Calculated properties

* zincblende silicon carbide: optB88-vdW cell volume (Z = 4) 83.87 Å³
* Ag2AuZn5 (I4/mmm, No. 139): r2SCAN meta-GGA conventional cell volume 243.0 Å³, number of formula units Z 2, volume per atom 15.19 Å³
* Mo4C3 (R-3m, No. 166): DFT (PBEsol) unit cell volume (hexagonal axes) 235.1 Å³, number of atoms in the cell 21, volume per atom 11.19 Å³
* MgVSi2O6 (C2/c, No. 15): r2SCAN meta-GGA volume of the conventional unit cell 440.0 Å³, number of formula units Z 4, volume per atom 11.00 Å³
* RhCoNi2Al4 (Amm2, No. 38): DFT (PBEsol) cell volume V 192.3 Å³, number of formula units Z 2
* PbSiTe3 (P-31m): rVV10 cell volume 335.1 Å³, number of formula units Z 2, volume per atom 33.51 Å³
* Fr3Ra2SbBr4 (R-3m, No. 166): r2SCAN+rVV10 unit-cell volume (hexagonal axes, 30 atoms) 1442 Å³, volume per atom 48.07 Å³
* NaAl2TaO6 (R-3, No. 148): HSE06 hybrid DFT cell volume (hexagonal axes, 30 atoms) 328.0 Å³
* Hf2ZrTiSe8 (C2/m, No. 12): r2SCAN+rVV10 cell volume V (24 atoms) 589.7 Å³, volume per atom 24.57 Å³
* PtNi7 (Cmmm, No. 65): PET-OMat-S (machine-learned potential) cell volume (16 atoms) 183.4 Å³
* Sc3Pd2GaSn3 (P-6, No. 174): r2SCAN meta-GGA unit cell volume (Z = 1) 180.7 Å³, volume per atom 20.08 Å³
* CaAg2Bi2 (Cmcm, No. 63): r2SCAN meta-GGA unit cell volume (Z = 4) 511.2 Å³, volume per atom 25.56 Å³
* Ir3Zn (P4/mmm, No. 123): vdW-DF-cx unit cell volume (4 atoms) 56.15 Å³
* hexagonal manganese antimonide: SevenNet-0 (machine-learned potential) unit cell volume 81.10 Å³, number of formula units Z 2
* WAu3 (P6_3/mmc, No. 194): DFT (PBEsol) cell volume 133.4 Å³, number of formula units Z 2
* brownmillerite Sr2MnGaO5: r2SCAN+U+rVV10 conventional cell volume 475.6 Å³, number of atoms in the cell 36
* NbV4Co (F-43m, No. 216): DFT (PBEsol) conventional cell volume 327.0 Å³, number of atoms in the cell 24
* Ir2Rh2Cu (Cm, No. 8): HSE06 hybrid DFT unit cell volume 133.8 Å³, number of atoms in the cell 10
* PtAg2F (R3m, No. 160): r2SCAN meta-GGA unit cell volume (hexagonal axes, 48 atoms) 710.9 Å³, volume per atom 14.81 Å³
* ordered Hg0.8Zn0.2S (R3m, No. 160): r2SCAN+rVV10 volume of the unit cell (hexagonal axes, 30 atoms) 728.1 Å³
* MgCd2ZnTe4 (Cm): MACE-MPA-0 (machine-learned potential) unit cell volume 552.1 Å³, number of formula units Z 2
* HfNbW2Si2 (Amm2): MACE-MPA-0 (machine-learned potential) cell volume (12 atoms) 191.1 Å³
* sulfur (S) (C222_1, No. 20): DFT-LDA cell volume (8 atoms) 174.0 Å³
* Tl3TaTe4 (I-43m): HSE06 hybrid DFT unit cell volume 599.1 Å³, number of atoms in the cell 16